Crystal	Space group	Theory	Volume-normalized absorption cross section of a small nanosphere in water (400–700 nm) [μm²/μm³]	Volume-normalized absorption cross section of a small nanosphere in water (700–1350 nm) [μm²/μm³]
Ga₄Y₃Zn₄	#71	r²SCAN	17	6.8
Ba₃Cl₂Ir	#12	r2SCAN+rVV10	11	4.1
Ag₄Al₄Ba	#137	r²SCAN	15	5.5
Sc6Pd5Ge	P2/m	r²SCAN	26	7.6
AlGaTi	#141	r²SCAN	13	4.8
AlGe₂Y₂	#71	r²SCAN	13	4.9
As₄HfZr₃	#156	r²SCAN	17	5.6
gallium bismide	#129	r2SCAN+rVV10	7.4	4.3
MgNiP	#129	r²SCAN	12	14
La₃Ru₂Zn₉	#71	r²SCAN	18	4.3
AlPdRuZn	#216	r²SCAN	19	7.0
MoNiPt₂	#47	r²SCAN	7.6	2.9
Ga₄Ir₂Sr₃	#12	r²SCAN	19	6.5
BaLa₂Ni	#160	r²SCAN	25	6.3
O₆PtRuSr	#149	r²SCAN	11	5.0
Rh₂Si₄Zr₃	#12	r²SCAN	15	4.9